{"formula": "Pd2Si", "sg": "Fm-3m", "xc": "DFT-PBE", "volume of the conventional unit cell [Å³]": 188.1, "number of formula units Z": 4}